Computed values

## C$_{5}$H$_{4}$ in Pm, no. 6
r2SCAN+rVV10 results
magnetic moment per formula unit: 0.00 μB